DFT results

Crystal, Symmetry, Case, experiment, Method, Remark, Result
chalcopyrite zinc tin antimonide, -, -, -, r2SCAN meta-GGA, -, mean atomic volume 31.6 A^3/atom
BiSeCl (bismuth selenochloride), #59, -, -, rVV10, -, lowest Γ-point phonon frequency excluding acoustic modes (imaginary reported as negative) -48.52 cm-1
CuSrSF, #129, "(101) surface, Sr-terminated, with CuF beneath", -, r2SCAN meta-GGA, -, change in distance of the outermost Sr atoms from the slab midplane on relaxation -0.12 Å
AlTlPAs, #25, fixed InAlPAs cell, -, HSE06 hybrid DFT, -, calculated electronic band gap 0.89 eV
HgPdGd, #189, -, -, r2SCAN meta-GGA, -, absolute local spin moment on Gd including SOC 7.10 μB; total spin moment M_spin with spin–orbit coupling (SOC) 7.36 μB per formula unit
ZnAg2GeS4, #121, -, band gap 2.5 eV (tetragonal), r²SCAN50, -, calculated min. direct gap 4.533 eV
ordered KSe0.5S0.5, #186, +3% equibiaxial strain in (0001), -, DFT (PBEsol), doubtful, average electronic part of the relative permittivity 3.853; direction-averaged n(0) 1.963
Sn2GePb5, #35, -, -, PET-OMAD-S (machine-learned potential), -, mean atomic volume 37.1 A^3/atom
CoFeCaC2, #119, "(100) surface, film 5.1 angstroms in thickness", -, HSE06 hybrid DFT, -, calculated electronic band gap 0.00 eV
SnRh2Ac, #166, -, -, r2SCAN meta-GGA, -, dNN(Rh–Sn) 2.68 Å; dNN(Ac–Rh) 3.12 Å
ordered PdIn0.2Al0.8, #123, -, -, r2SCAN meta-GGA, -, volume-normalised absorption cross-section of a small spherical particle in water over 400–700 nm 32 μm²/μm³; volume-normalised absorption cross-section of a small spherical particle in water over 700–1350 nm 1.7 μm²/μm³
PtLaGe, #109, -, -, PBEsol + SOC, -, unscreened plasma energy ħω_pl 2.9 eV; root-mean-square Fermi velocity 0.35 ×10⁶ m/s; ħω_ln 8.8 meV; λ-weighted rms phonon frequency √⟨ω²⟩ 11 meV; λ⟨(ħω)²⟩ 100 meV²; energy below which phonons contribute 50% of the EPC constant λ 8.3 meV
La5Ge2Si, I4/mcm, -, -, r2SCAN meta-GGA, -, elastic shear modulus 26.7 GPa; Young's modulus 68.4 GPa; transverse contraction ratio 0.28; mass density 6.26 g/cm^3; bulk modulus under hydrostatic loading 51.2 GPa; universal anisotropy 0.19
TaNa7O6, #146, -, -, MACE-MPA-0+D3(BJ) (machine-learned potential), -, lowest Γ-point phonon frequency excluding acoustic modes (imaginary reported as negative) 84.11 cm-1
InCu3O3, #2, -, -, r²SCAN+rVV10, -, mean atomic volume 12.2 A^3/atom
CuAuPt4, #123, -, -, vdW-DF2, doubtful: it includes the strain energy of another functional's geometry, ΔEf 0.14 eV atom⁻¹